First-principles data

At the r2SCAN with the coupling to phonons level, Ti3MoC4 in Cmmm, orthorhombic (spin-orbit: if heavy) shows a Sommerfeld coefficient γ in r2SCAN, with any correction for spin-orbit coupling of 12.26 mJ/(mol K²).

At the Eliashberg theory (on r2SCAN's linear response, with PBEsol's spin-orbit correction) level, Hf3AlN in Cmcm, orthorhombic shows a Sommerfeld coefficient γ in r2SCAN, with any correction for spin-orbit coupling of 7.91 mJ/(mol K²), a superconducting temperature by anisotropic Eliashberg theory in r2SCAN, with any correction for spin-orbit coupling of 0.3 K, an electron-phonon coupling λ of 0.39, a superconducting temperature by isotropic Eliashberg theory of 0.3 K, a London penetration depth without defects in r2SCAN, with any correction for spin-orbit coupling of 61 nm and a coherence length without defects in r2SCAN, with any correction for spin-orbit coupling of 1537 nm.